Simulation summary

crystal; space group; functional; upper bound on the polar well depth [meV per atom]; energy difference ΔE (non-polar reference minus polar structure) [meV per atom]
Mg2TeS4; #43; r2SCAN; -18.6; 108